DFT results

Within HSE06+SOC, Ba₅As₂OS (space group Cmc2₁) is found to have a undoped Seebeck coefficient (a, 600 K) of 80 μV/K, a undoped Seebeck coefficient (b, 600 K) of 351 μV/K, a undoped Seebeck coefficient (b, 900 K) of 301 μV/K, a undoped Seebeck coefficient (c, 600 K) of -529 μV/K and a undoped Seebeck coefficient (c, 900 K) of -455 μV/K.

BaSeS₂ (space group P4̄2₁m) was studied in r2SCAN+SOC, where its undoped Seebeck coefficient (a, 900 K) equals -398 μV/K and its undoped Seebeck coefficient (c, 900 K) equals -345 μV/K.

AgSnAsTe₃ (space group P2₁/m) was studied in r2SCAN+SOC (remark: The undoped crystal's own electrons and holes change the coefficient by 10 μV/K or more up to 10¹⁹ per cm³ at 600 K and up to 10²⁰ at 900 K, and the second set's often at heavier doping and lower temperature too. Those values, of which some even have their sign reversed, hang on the gap, and on giving electrons and holes the same relaxation time. r2SCAN usually makes a gap too narrow. HSE06 gives these bands a gap of 0.54 eV), where its undoped Seebeck coefficient (third, 300 K) equals -301 μV/K, its undoped Seebeck coefficient (third, 600 K) equals -232 μV/K and its undoped Seebeck coefficient (third, 900 K) equals -192 μV/K.

Within HSE06+SOC, CaBe₂P₂ (space group P3̄m1) is found to have a undoped Seebeck coefficient (a, 900 K) of -126 μV/K and a undoped Seebeck coefficient (c, 900 K) of 670 μV/K.